CuSn4 (Ccce), (001) biaxial strain, ε = -2%; GGA-PBE; longest Sn bond length in the first coordination shell 3.411 Å; out-of-plane strain normal to (001) 1.933 %
Ag10Cu2SbSn3 (Pm), uniaxially strained by -0.8% along [010]; r²SCAN; longest Sn bond length in the first coordination shell 3.101 Å; mean transverse strain ε_trans 0.336 %